Calculated properties

- SrPd3Al2 (Cmcm): DFT (r2SCAN) Bader volume averaged over Sr sites 20.2 Å^3, Bader volume averaged over Pd sites 26.8 Å^3, Bader volume averaged over Al sites 8.3 Å^3
- NaCo(SO4)2 (C2/m): r2SCAN+U Bader volume averaged over Na sites 8.9 Å^3, Bader volume averaged over Co sites 7.6 Å^3, Bader volume averaged over S sites 3.5 Å^3, Bader volume averaged over O sites 15.0 Å^3
- SrIr2Al10 (Cmcm): DFT (r2SCAN) Bader volume averaged over Sr sites 16.9 Å^3, Bader volume averaged over Ir sites 39.7 Å^3, Bader volume averaged over Al sites 11.9 Å^3
- Ba4Pd5As5 (Cmcm): DFT (r2SCAN) Bader volume averaged over Ba sites 25.7 Å^3, Bader volume averaged over Pd sites 22.7 Å^3, Bader volume averaged over As sites 24.3 Å^3
- MgPt3In5 (C2/c): DFT (r2SCAN) Bader volume averaged over Mg sites 6.6 Å^3, Bader volume averaged over Pt sites 28.5 Å^3, Bader volume averaged over In sites 20.5 Å^3
- YNi2Cu (R-3m): DFT (r2SCAN) Bader volume averaged over Y sites 15.8 Å^3, Bader volume averaged over Ni sites 16.2 Å^3, Bader volume averaged over Cu sites 15.6 Å^3
- BaMg2RhIn (P4/mmm): DFT (r2SCAN) Bader volume averaged over Ba sites 31.2 Å^3, Bader volume averaged over Mg sites 11.7 Å^3, Bader volume averaged over Rh sites 48.0 Å^3, Bader volume averaged over In sites 32.2 Å^3
- CaLa12In3 (P4/mmm): DFT (r2SCAN) Bader volume averaged over Ca sites 19.7 Å^3, Bader volume averaged over La sites 33.7 Å^3, Bader volume averaged over In sites 41.2 Å^3
- NaPbFeO4 (Pmc2_1): r2SCAN+U Bader volume averaged over Na sites 8.2 Å^3, Bader volume averaged over Pb sites 13.6 Å^3, Bader volume averaged over Fe sites 8.0 Å^3, Bader volume averaged over O sites 13.6 Å^3
- SrMgAgZn (R3m): DFT (r2SCAN) Bader volume averaged over Sr sites 23.2 Å^3, Bader volume averaged over Mg sites 9.8 Å^3, Bader volume averaged over Ag sites 37.8 Å^3, Bader volume averaged over Zn sites 33.1 Å^3
- Zn4GaAl4 (I4/mmm): DFT (r2SCAN) Bader volume averaged over Zn sites 15.9 Å^3, Bader volume averaged over Ga sites 18.9 Å^3, Bader volume averaged over Al sites 14.3 Å^3
- Ta3V3B4 (Amm2): DFT (r2SCAN) Bader volume averaged over Ta sites 13.1 Å^3, Bader volume averaged over V sites 10.1 Å^3, Bader volume averaged over B sites 10.6 Å^3
- RbScSe4 (P4/nbm): r2SCAN+rVV10 Bader volume averaged over Rb sites 28.3 Å^3, Bader volume averaged over Sc sites 11.0 Å^3, Bader volume averaged over Se sites 28.9 Å^3
- FeGa2Cl6 (C2/c): r2SCAN+U+rVV10 Bader volume averaged over Fe sites 11.8 Å^3, Bader volume averaged over Ga sites 15.1 Å^3, Bader volume averaged over Cl sites 30.2 Å^3
- Ca3YAl8 (R3m): DFT (r2SCAN) Bader volume averaged over Ca sites 14.4 Å^3, Bader volume averaged over Y sites 17.9 Å^3, Bader volume averaged over Al sites 23.7 Å^3
- TaRh6Pt2 (C2/m): DFT (r2SCAN) Bader volume averaged over Ta sites 11.7 Å^3, Bader volume averaged over Rh sites 14.2 Å^3, Bader volume averaged over Pt sites 16.4 Å^3
- VPd6Ga (P4/mmm): DFT (r2SCAN) Bader volume averaged over V sites 10.0 Å^3, Bader volume averaged over Pd sites 15.8 Å^3, Bader volume averaged over Ga sites 12.1 Å^3
- Li5CeTe4 (Immm): r2SCAN+rVV10 Bader volume averaged over Li sites 4.3 Å^3, Bader volume averaged over Ce sites 22.4 Å^3, Bader volume averaged over Te sites 57.1 Å^3
- CaY5Mg6 (Immm): DFT (r2SCAN) Bader volume averaged over Ca sites 16.8 Å^3, Bader volume averaged over Y sites 24.6 Å^3, Bader volume averaged over Mg sites 33.2 Å^3
- Lu2Hf2O7 (C2/m): DFT (r2SCAN) Bader volume averaged over Lu sites 12.8 Å^3, Bader volume averaged over Hf sites 11.6 Å^3, Bader volume averaged over O sites 17.6 Å^3
- TbHg (Pm-3m): DFT (r2SCAN) Bader volume averaged over Tb sites 18.9 Å^3, Bader volume averaged over Hg sites 32.1 Å^3
- Ta4CuB (P4/mcc): DFT (r2SCAN) Bader volume averaged over Ta sites 15.7 Å^3, Bader volume averaged over Cu sites 14.4 Å^3, Bader volume averaged over B sites 11.2 Å^3
- La4RhPtBr2 (P2/m): r2SCAN+rVV10 Bader volume averaged over La sites 24.7 Å^3, Bader volume averaged over Rh sites 31.9 Å^3, Bader volume averaged over Pt sites 34.8 Å^3, Bader volume averaged over Br sites 36.6 Å^3
- Sc3Ni4Sn4 (Immm): DFT (r2SCAN) Bader volume averaged over Sc sites 11.9 Å^3, Bader volume averaged over Ni sites 16.7 Å^3, Bader volume averaged over Sn sites 23.9 Å^3